Calculated properties

Crystal & Space group & System & Functional & Result \\
\hline
NiSn4 & Ccce & - & r²SCAN & bulk resistivity times mean free path along the axis where the product is largest 14.9 ×10⁻¹⁶ Ω m² \\
In$_{6}$SnCl$_{8}$ & R$\bar{3}$ & 119Sn Mössbauer spectroscopy & r2SCAN+rVV10 & Sn isomer shift relative to CaSnO$_{3}$ or SnO$_{2}$ 4.33 mm/s; electric quadrupole splitting at the tin nucleus -0.07 mm/s; tin electric field gradient (V$_{zz}$) 0.90 ×10²¹ V/m²; asymmetry parameter of the electric field gradient at Sn 0.00 \\
ordered Y$_{2}$Sc$_{0.5}$Al$_{0.5}$N$_{3}$ & C2/m & - & PET-OMat-S+D3(BJ) (machine-learned potential) & ΔH$_{f}$ -1.71 eV/atom \\
wurtz-stannite AgCd$_{2}$GaS$_{4}$ & - & - & r2SCAN shifted to the HSE06 gap & refractive index n$_{a}$ at 589 nm 2.51; refractive index along the b axis at 589 nm 2.51; index of refraction along c at a wavelength of 589 nm 2.52 \\
CaGeCl4 & C2/m & - & HSE06+BSE & E$_{b}$ (lowest direct exciton) 0.578 eV; E$_{X}$ (lowest bright state) 3.529 eV; real part of the complex refractive index at 589 nm with excitonic effects 2.147 \\
Y$_{2}$MnFe & R3m & - & r2SCAN+rVV10 & mean atoms-in-molecules (AIM) basin volume for Y 25.6 Å³; mean atoms-in-molecules (AIM) basin volume for Mn 21.7 Å³; mean atoms-in-molecules (AIM) basin volume for Fe 21.8 Å³ \\
CaWO4 & I41/a & - & HSE & computed band gap E$_{g}$ 5.69 eV \\
Zr$_{4}$N$_{3}$ & C2/m & - & r²SCAN & pressure shift rate of the highest-frequency vibrational mode 3.9 cm-1/GPa; Grüneisen parameter of the highest-frequency mode 1.52; lowest Grüneisen parameter among modes from 50 cm-1 upward 0.7; bulk modulus B 209 GPa \\
SrMg$_{3}$Ir$_{2}$ & P6/mmm & - & r²SCAN & Sr 4d projected DOS at the Fermi level (states/eV per Sr atom) 0.36; Ir 5d projected DOS at the Fermi level (states/eV per Ir atom) 0.57 \\
HgCd3Se4 & Pmn21 & Li on Cd's site, site 2a at 0 0.83 0.5 & HSE & (0/-) charge transition level above the VBM 0.05 eV; (0/-) charge transition level below the CBM 1.09 eV \\
La$_{7}$NiPt$_{4}$ & Cm & - & r²SCAN & elastic constant C$_{11}$ 83.7 GPa; elastic constant C$_{12}$ 49.8 GPa; elastic constant C$_{13}$ 39.6 GPa; elastic constant C$_{22}$ 89.1 GPa; elastic constant C$_{23}$ 38.3 GPa; elastic constant C$_{33}$ 72.6 GPa \\
ordered Sn$_{0.375}$Ge$_{0.625}$ & Fmm2 & silicon atom occupying a germanium lattice site ($\mathrm{Si_{Ge}}$) (site 2 of 3), 1/20 substitution & HSE & mean density of states in a window of roughly ±0.4 eV centred on E$_{F}$ 0.037 states/eV per atom \\
Heusler Co$_{2}$FeGe & Fm$\bar{3}$m & - & r²SCAN & small-sphere absorption in water over the 400–700 nm range 13 μm²/μm³; small-sphere absorption in water over the 700–1350 nm range 7.2 μm²/μm³ \\
BaCa$_{2}$Zn & P4/mmm & - & MACE-MPA-0 (machine-learned potential) & ΔH$_{f}$ -0.09 eV/atom \\
NpTe & Fm-3m & - & r2SCAN+rVV10 & computed E$_{g}$ (with SOC) 0.00 eV \\
Mn$_{2}$CoRu & Imm2 & - & r²SCAN & incompressibility 156 GPa \\